Computed values

Calculations on tetragonal La₂Pd₃Pt₉Sb₂ (space group I4/mmm) with r2SCAN yield a unit-cell volume of 563.5 Å³ and a number of formula units Z of 2.
With r2SCAN, we obtain for Co4NiPd (space group Amm2) a unit-cell volume of 137.5 Å³ and a number of atoms in the cell of 12.
With r²SCAN+rVV10, we obtain for tetragonal MnNbO₄ (space group I4₁md) a unit-cell volume of 264.7 Å³, a number of formula units Z of 4 and a volume per atom of 11.03 Å³.
Calculations on hexagonal InGaO₂ (space group P6₃/mmc) with PET-MAD-S 1.6 (machine-learned potential) yield a unit-cell volume of 101.3 Å³ and a number of formula units Z of 2.